When monoclinic BeAl2Sn2N4 [No. 4] is calculated with r2SCAN+rVV10, the volume per atom is 12.8 Å3/atom. When p-type carriers in half-Heusler ThNiSn is calculated with HSE06 + spin-orbit coupling, the maximum S²σ/τ at 300 K for abs(S) ≥ 100 μV/K is 6.7 ×10¹⁰ W/(m K² s) and the maximum S²σ/τ at 600 K for abs(S) ≥ 100 μV/K is 29 ×10¹⁰ W/(m K² s). We ran HSE on CmSCl [P21/c] and found that its computed smallest direct band-gap energy Eg,dir is 3.80 eV and its computed SOC-corrected band gap is 3.55 eV. We ran r²SCAN on Pt5GeAs [P4/mmm] and found that its volume per atom is 16.0 Å3/atom. When the (100) surface of Tl2Ag2GeTe4 [Fmm2] is calculated with r2SCAN+rVV10, the surface energy σ is 0.30 J m⁻². We ran HSE on tetragonal Ca6SiGeO2 [No. 123] and found that its volume per atom is 20.9 Å3/atom. When RhIn on β-Ga2O3(-201) is calculated with r²SCAN, the interfacial energy is 1.18 J m⁻². When tetragonal BeSiB2 [No. 141] is calculated with r²SCAN, the modulus of rigidity (G) is 160 GPa and the modulus of elasticity is 366 GPa. We ran HSE06 + spin-orbit coupling on electrons in La2GaN3 [C2/c] and found that its Seebeck coefficient S at T = 900 K and doping concentration 1e+18 cm⁻³ is -704 μV K⁻¹, its Seebeck coefficient S at T = 900 K and doping concentration 1e+19 cm⁻³ is -506 μV K⁻¹, its Seebeck coefficient S at T = 900 K and doping concentration 1e+20 cm⁻³ is -311 μV K⁻¹ and its Seebeck coefficient S at T = 900 K and doping concentration 1e+21 cm⁻³ is -137 μV K⁻¹. We ran PET-OMat-S (machine-learned potential) on orthorhombic Ti2BN [No. 63] (uniaxially strained by -1.5% along [010]) and found that its ΔE vs. the undeformed cell is 2.559 meV per atom and its uniaxial stress σ (positive in tension) is -5.397 GPa. We ran vdW-DF-C09 on orthorhombic La2CuSn6 [No. 38] (+3% (001) biaxial strain) and found that its density of electronic states g(E) within roughly 0.2 eV on either side of the Fermi level is 0.326 states/eV per atom. We ran r2SCAN+U on a neutral Mg vacancy in Mg2VO4 [I41/amd] (Mg-rich) and found that its ΔM_net is -2 Bohr magnetons. We ran r2SCAN shifted to the HSE06 gap + spin-orbit coupling on tetragonal Sr2BiTaO6 [No. 99] and found that its computed absorption onset relative to the band gap is 0.07 eV, its direct optical absorption onset E_onset at 10 μm⁻¹ is 2.48 eV, its direct absorption coefficient at 589 nm is 0.00 per μm and its ideal PCE at 0.5 μm absorber thickness (direct transitions only) is 15.2 %. We ran HSE06 + spin-orbit coupling on p-type carriers in orthorhombic MgAl2O4 (magnesium aluminum oxide) [No. 63] and found that its Seebeck coefficient S at T = 900 K and doping concentration 1e+18 cm⁻³ is 835 μV K⁻¹, its Seebeck coefficient S at T = 900 K and doping concentration 1e+19 cm⁻³ is 637 μV K⁻¹, its Seebeck coefficient S at T = 900 K and doping concentration 1e+20 cm⁻³ is 439 μV K⁻¹ and its Seebeck coefficient S at T = 900 K and doping concentration 1e+21 cm⁻³ is 245 μV K⁻¹. When tetragonal SrHfRh [No. 129] is calculated with r²SCAN, the number of 5d electrons per hafnium atom in filled states is 3.0, the mean energy of the filled hafnium 5d states measured from the Fermi level is -2.44 eV, the number of 4d electrons per rhodium atom in filled states is 8.5 and the mean energy of the filled rhodium 4d states measured from the Fermi level is -2.93 eV. When KMgCo2Cl8 [P-1] is calculated with HSE, the max. abs. magnetic moment per Co atom (within atomic spheres) is 2.72 Bohr magnetons and the max. abs. magnetic moment per Cl atom (within atomic spheres) is 0.21 Bohr magnetons.